We ran r²SCAN on Ag3VO4 (Pnma, orthorhombic) and found that its heat of formation is -1.20 eV per atom. When the (111) surface of YCoC2 (Amm2, orthorhombic) (C termination above C and Y and, on the other side, Co termination above Y) is calculated with r²SCAN, the average surface energy is 1.65 J m-2 and the directionally averaged mean tensile surface stress f is 0.3 N/m. When NaLi4CuAs2 (P63mc) is calculated with r²SCAN, the density is 3.46 g/cm³ and the cohesion energy is 2.75 eV per atom. We ran r2SCAN+rVV10 on C8H6Br2CdN4 (Cmcm, orthorhombic) and found that its principal EFG component V_zz at the Cd site is -6.21 ×10²¹ V/m², its cadmium electric field gradient (EFG) asymmetry parameter is 0.06, its principal EFG component V_zz at the Br site is -16.1 ×10²¹ V/m², its bromine electric field gradient (EFG) asymmetry parameter is 0.25, its abs(C_Q) for Br is 120 MHz and its frequency of the uppermost Br NQR line is 60.6 MHz.